Computed values

At the r2SCAN+rVV10 level, AsMn3Po2 in I4/mmm shows a net magnetic moment of 0.00 μB per formula unit.
At the r2SCAN+rVV10 level, AcBr2F5Pb2 in C2/m shows a total magnetic moment per formula unit of 0.00 Bohr magnetons.
According to r²SCAN, B3CdHf2 in P-3m1 has a magnetic moment per formula unit of 0.00 μB.
At the r²SCAN level, Re5B2P in I4/mcm shows a net moment of 0.00 μB/formula unit.
According to r²SCAN, SrAgP in P63/mmc has a net magnetic moment of 0.00 μB/formula unit.
According to r²SCAN, La5Zn4 in C2/m has a magnetic moment per formula unit of 0.00 μB.
At the HSE12 level, Fe8MnNiPt2 in Pmm2 (remark: another spin order may be lower) shows a total magnetic moment of 30.03 μB per formula unit.
According to r²SCAN, BaFe2O6Sr2 in I4/mmm (remark: not the ground state) has a net moment per formula unit of 9.43 μB.